CO₂ phase III, P = 6 GPa / PBEsol+D3 / average electron effective mass: 1.18 mₑ
Sr₂CrO₄ [P2₁/m] / r²SCAN+U / average electron effective mass: 6.10 mₑ
WOBr₄ [I4], -2.25% (001) biaxial strain, out-of-plane dimension fixed / LDA (remark: doubtful) / average electron effective mass: 0.72 mₑ
Cs₂Zn₃O₄ [Ibam] / r2SCAN / average electron effective mass: 0.38 mₑ
Cd₂SnGeP₄ [I4̄] / OFR2 / average electron effective mass: 0.07 mₑ
ThTi2O6 [C2/c] / r2SCAN / average electron effective mass: 5.10 mₑ
BaBi₂Ta₂O₉ [Cmc2₁] / r2SCAN / average electron effective mass: 0.52 mₑ
AuTlCl₄ [C2/m], lattice fixed to that of AuTlBr₄ / LDA (remark: doubtful) / average electron effective mass: 1.35 mₑ
CsMnBr₂Cl [P4/mmm] / r²SCAN+U+rVV10 / average electron effective mass: 0.32 mₑ
Ca2GeS4 [Pnma] / r²SCAN+rVV10 / average electron effective mass: 1.10 mₑ
CaMoN₂ [P6₃/mmc] / mTASK (remark: doubtful: the gap is so narrow that the bands may be inverted) / average electron effective mass: 0.44 mₑ
Ca₆Ge₂NF [Fm3̄m] / r2SCAN / average electron effective mass: 0.16 mₑ
Ra₂PCl [R3̄m] / r²SCAN+rVV10 / average electron effective mass: 0.49 mₑ
Hf3Si3N8 [R3], +1.5% biaxial strain in the (0001) plane / PBEsol (remark: doubtful) / average electron effective mass: 0.94 mₑ
HgUBr₃ [R3̄] / r²SCAN+rVV10 / average electron effective mass: 12.00 mₑ
HgZn₄S₃Se₂ [Imm2] / PBEsol / average electron effective mass: 0.10 mₑ